Within r2SCAN, Ce₃CoGe₃ in #44 is found to have a conventional cell volume of 323.4 Å³ and a number of formula units Z of 2.